First-principles data

Calculations on Ca4SbBr5 in I41/amd with r2SCAN meta-GGA yield a clamped-ion dielectric permittivity ε(∞) of 3.98.
Calculations on pentafluorophosphorane (PF5) in P63/mmc (at 0.5 GPa) with vdW-DF2 (remark: doubtful: the differences between the cells may be largely numerical noise or rounding) yield a wavenumber of the lowest-lying optical phonon at the Brillouin zone centre (negative if imaginary) of 82.04 1/cm.
Calculations on GaCoIr2 in P4/mmm with r2SCAN meta-GGA yield an Ir 5d PDOS at E_F (states/eV/Ir atom) of 0.39, a Co 3d PDOS at E_F (states/eV/Co atom) of 1.75, a Ga 4s PDOS at E_F (states/eV/Ga atom) of 0.029 and a Ga 4p PDOS at E_F (states/eV/Ga atom) of 0.069.
Calculations on NiFe2Cl6 in P2/m with r²SCAN+U+rVV10 yield a largest atomic magnetic moment of 3.51 μB, a magnetic polarization J of 0.00 T and a lowest energy among non-FM spin configurations, referenced to FM of -16 meV per magnetic atom.